Computed values

According to r2SCAN, Cu2Sn3 (R-3c) has an EFG Vzz (Cu) of -2.24 ×10²¹ V/m², an EFG asymmetry parameter η at the Cu site of 0.00, a magnitude of the Cu quadrupole coupling constant of 11.9 MHz, a position of the highest-frequency peak in the copper NQR spectrum of 5.95 MHz, an EFG Vzz (Sn) of 15.9 ×10²¹ V/m² and an EFG asymmetry parameter η at the Sn site of 0.23. At the r2SCAN+rVV10 level, monoclinic Pb2HgS3 (C2/m) shows an EFG Vzz (Pb) of 8.02 ×10²¹ V/m². At the r2SCAN+rVV10 level, trigonal Pd2IrTe6 (P-31m) shows an EFG Vzz (Pd) of 2.22 ×10²¹ V/m², an EFG asymmetry parameter η at the Pd site of 0.00, a magnitude of the Pd quadrupole coupling constant of 35.5 MHz, a position of the highest-frequency peak in the palladium NQR spectrum of 10.6 MHz, an EFG Vzz (Te) of 12.4 ×10²¹ V/m² and an EFG asymmetry parameter η at the Te site of 0.94. At the r2SCAN+rVV10 level, CsNaTe (P4/nmm) shows an EFG Vzz (Cs) of 1.65 ×10²¹ V/m², an EFG asymmetry parameter η at the Cs site of 0.00, a magnitude of the Cs quadrupole coupling constant of 0.137 MHz, a position of the highest-frequency peak in the cesium NQR spectrum of 0.029 MHz, an EFG Vzz (Na) of 0.29 ×10²¹ V/m² and an EFG asymmetry parameter η at the Na site of 0.00.